We ran r2SCAN+rVV10 on TaNiSe3 in P21/m and found that its Vzz(Ni) is -3.59 ×10²¹ V/m², its ηQ(Ni) is 0.13, its magnitude of the Ni quadrupole coupling constant is 14.1 MHz, its max. NQR freq. (Ni) is 7.06 MHz, its Vzz(Ta) is 16.5 ×10²¹ V/m² and its ηQ(Ta) is 0.42.
When La4PtPSe2 in P2/m is calculated with r2SCAN+rVV10, the Vzz(P) is 0.93 ×10²¹ V/m² and the ηQ(P) is 0.42.
We ran DFT (r2SCAN) on CrTaB4 in P6/mmm and found that its Vzz(Ta) is 9.45 ×10²¹ V/m², its ηQ(Ta) is 0.00, its magnitude of the Ta quadrupole coupling constant is 724 MHz, its max. NQR freq. (Ta) is 155 MHz, its Vzz(Cr) is 3.26 ×10²¹ V/m² and its ηQ(Cr) is 0.00.
When CuPSe3 in C2/m is calculated with r2SCAN+rVV10, the Vzz(Cu) is -6.22 ×10²¹ V/m², the ηQ(Cu) is 0.07, the magnitude of the Cu quadrupole coupling constant is 33.1 MHz, the max. NQR freq. (Cu) is 16.6 MHz, the Vzz(P) is 1.42 ×10²¹ V/m² and the ηQ(P) is 0.26.
When Co2LaGeB in I4mm is calculated with DFT (r2SCAN), the Vzz(B) is 1.47 ×10²¹ V/m², the ηQ(B) is 0.00, the magnitude of the B quadrupole coupling constant is 1.44 MHz and the max. NQR freq. (B) is 0.719 MHz.
We ran DFT (r2SCAN) on Zn3PtSc in P2_1/m and found that its Vzz(Sc) is -3.28 ×10²¹ V/m², its ηQ(Sc) is 0.87, its magnitude of the Sc quadrupole coupling constant is 17.4 MHz and its max. NQR freq. (Sc) is 3.43 MHz.
We ran r2SCAN+rVV10 on Ra2HOAt in C2/m and found that its Vzz(O) is 1.24 ×10²¹ V/m², its ηQ(O) is 0.75, its magnitude of the O quadrupole coupling constant is 0.766 MHz, its max. NQR freq. (O) is 0.211 MHz, its Vzz(H) is -0.073 ×10²¹ V/m² and its ηQ(H) is 0.54.
We ran DFT (r2SCAN) on Ti2P2O12S in Cc and found that its Vzz(S) is -1.34 ×10²¹ V/m², its ηQ(S) is 0.55, its magnitude of the S quadrupole coupling constant is 2.24 MHz and its max. NQR freq. (S) is 1.18 MHz.